{"compound": "Nb₃Os", "space_group": "P4/mmm", "method": "r²SCAN", "E_f [eV atom⁻¹]": -0.28}
{"compound": "Ba₂MgAs₂O₆", "space_group": "R3̄m", "method": "r2SCAN+rVV10", "E_f [eV atom⁻¹]": -2.43}
{"compound": "TlHg2SbTe4", "space_group": "R-3m", "method": "r2SCAN+rVV10", "E_f [eV atom⁻¹]": -0.17}
{"compound": "post-perovskite CaPtO₃", "method": "r²SCAN", "E_f [eV atom⁻¹]": -1.80}
{"compound": "TlSbS2", "space_group": "P21/m", "method": "HSE06", "E_f [eV atom⁻¹]": -0.34}
{"compound": "CsRb₂KW₂O₈", "space_group": "P3̄m1", "method": "r²SCAN", "E_f [eV atom⁻¹]": -2.37}
{"compound": "ThCuSb₂", "space_group": "P4/nmm", "method": "PBEsol", "E_f [eV atom⁻¹]": -0.61}
{"compound": "TlSrCuI4", "space_group": "Pnma", "method": "r2SCAN+rVV10", "E_f [eV atom⁻¹]": -1.01}
{"compound": "LiCaSi", "space_group": "Immm", "method": "r²SCAN", "E_f [eV atom⁻¹]": -0.30}
{"compound": "LuIn₃", "space_group": "Pm3̄m", "method": "PBEsol", "E_f [eV atom⁻¹]": -0.38}
{"compound": "NbTaC2", "space_group": "P4/nmm", "method": "PET-OMAD-S (machine-learned potential)", "E_f [eV atom⁻¹]": -0.66}
{"compound": "HgCdO₂", "space_group": "Cm", "method": "HSE06", "E_f [eV atom⁻¹]": -0.66}
{"compound": "Sr₂ZrSi₃O₁₀", "space_group": "P1̄", "method": "r²SCAN", "E_f [eV atom⁻¹]": -3.25}
{"compound": "LiYSiO4", "space_group": "Cc", "method": "r²SCAN", "E_f [eV atom⁻¹]": -3.23}
{"compound": "Li₅Zr₂", "space_group": "R3̄m", "method": "LDA", "E_f [eV atom⁻¹]": 0.38}
{"compound": "Sr₄Bi₂Te₃I₂", "space_group": "R3̄m", "method": "optB86b-vdW", "E_f [eV atom⁻¹]": -1.42}